GAM gives Co6GaPb4Zn (P6/mmm) (remark: doubtful) a conventional cell volume of 227.7 Å³ and a number of formula units Z of 1. r2SCAN gives CoBeB2 (Pmc21) a conventional cell volume of 58.64 Å³, a number of formula units Z of 2 and a volume per atom of 7.330 Å³. r2SCAN predicts that LuSc3O6 (Ia-3) has a conventional cell volume (80 atoms) of 991.2 Å³. PBE+D3(BJ) predicts that Al4S3Se (P3m1) has a conventional cell volume of 177.4 Å³ and a number of formula units Z of 1. PBEsol predicts that AgBrGa2S3 (Cm) has a conventional cell volume of 323.6 Å³ and a number of atoms in the cell of 14. HSE06+D3(BJ) gives Br3Hf2ISe4 (P1) a conventional cell volume of 269.6 Å³, a number of formula units Z of 1 and a volume per atom of 26.96 Å³. PBEsol predicts that AuCu4Ni2 (P-1) has a conventional cell volume of 83.06 Å³, a number of formula units Z of 1 and a volume per atom of 11.87 Å³. r2SCAN gives α-Li2IrO3 (C2/m) a conventional cell volume of 215.8 Å³, a number of formula units Z of 4 and a volume per atom of 8.990 Å³. r2SCAN gives Mg2Ru2Sn (P4/mbm) a conventional cell volume of 182.3 Å³ and a number of atoms in the cell of 10. SevenNet-l3i5 (machine-learned potential) predicts that Sc2Fe4SiGeC2 (Amm2) has a conventional cell volume of 251.8 Å³ and a number of formula units Z of 2. PBE+D3(BJ) predicts that beta-AgLi (Pm-3m) has a conventional cell volume of 29.24 Å³, a number of formula units Z of 1 and a volume per atom of 14.62 Å³. r2SCAN predicts that AlGaIn2Te4 (C2) has a conventional cell volume of 541.2 Å³, a number of formula units Z of 2 and a volume per atom of 33.82 Å³. PBE predicts that MoIrSi (Pnma) has a conventional cell volume (Z = 4) of 172.1 Å³. r2SCAN+SOC gives CuRu (P4mm) a conventional cell volume (6 atoms) of 76.13 Å³. r2SCAN gives NbPd6Cu (Amm2) a conventional cell volume of 708.4 Å³ and a number of formula units Z of 6. PET-OMat-S (machine-learned potential) predicts that Ti2NiCu (P4/nmm) has a conventional cell volume (8 atoms) of 111.4 Å³.